First-principles data

At the r²SCAN level, KZrSnF<sub>7</sub> (Pmna, No. 53) shows a splitting of the top two valence bands of 0.00 eV.

According to r²SCAN, Y<sub>2</sub>O<sub>2</sub>(SeO<sub>4</sub>) (I4<sub>1</sub>/acd, No. 142) has a splitting of the top two valence bands of 0.00 eV.

According to r²SCAN, Nd<sub>2</sub>CuScS<sub>5</sub> (Cmc2<sub>1</sub>, No. 36) has a splitting of the top two valence bands of 0.24 eV.

At the r²SCAN level, Li2InGaO4 (P2/m) shows a splitting of the top two valence bands of 0.04 eV.

At the r²SCAN level, Li<sub>6</sub>GeO<sub>4</sub>Br<sub>2</sub> (F-43m, No. 216) shows a splitting of the top two valence bands of 0.00 eV.

At the r2SCAN+rVV10 level, SrCdAsI (R-3m, No. 166) shows a splitting of the top two valence bands of 0.00 eV.

According to r²SCAN, Sr<sub>3</sub>P<sub>2</sub>S<sub>8</sub> (P-3m1, No. 164) has a splitting of the top two valence bands of 0.28 eV.

According to r²SCAN, Mg<sub>4</sub>Zn<sub>3</sub>Sb<sub>2</sub>O<sub>12</sub> (C2/c, No. 15) has a splitting of the top two valence bands of 0.00 eV.

According to r²SCAN, FrAl<sub>2</sub>F<sub>7</sub> (P2/m, No. 10) has a splitting of the top two valence bands of 0.11 eV.

According to r²SCAN, AlN (Fm-3m) has a splitting of the top two valence bands of 0.00 eV.

According to r2SCAN+rVV10, Ba2LaPaAs4 (P2/m) has a splitting of the top two valence bands of 0.20 eV.

At the r²SCAN level, CaScO(AsO<sub>4</sub>) (C2/c, No. 15) shows a splitting of the top two valence bands of 0.06 eV.